Simulation summary

Formula, Symmetry, System, Functional, Width of the acceptor-related luminescence band at room temperature [eV], Huang–Rhys parameter S of the defect center
NaCuZnSiS₄, #82, Ni_{Cu}, "the study of a defect (r2SCAN, along one configuration coordinate)", 0.30, 6.8